Simulation summary

r²SCAN run on Y₃NiPt₂ (space group P2₁/m) finished: states at Fermi level with spin-orbit coupling = 0.65 per eV per atom, cohesive energy with spin-orbit coupling = 5.52 eV/atom
r²SCAN run on La3IrSn3Ge2 (space group P-62m) finished: volume = 25.2 Å³/atom
r²SCAN with HSE06 band edges run on crystalline AgIr on amorphous ZrO2 with 4.5 O/nm² between them (remark: a learned potential made the glass; doubtful) finished: hole barrier = 2.34 eV
r²SCAN run on RbAu(IO3)4 (space group C2) finished: vibrational free energy (50 K) = 61 meV/atom, vibrational free energy (100 K) = 57 meV/atom, vibrational free energy (200 K) = 42 meV/atom, vibrational free energy (298 K) = 19 meV/atom, vibrational free energy (600 K) = -88 meV/atom, vibrational free energy (1000 K) = -285 meV/atom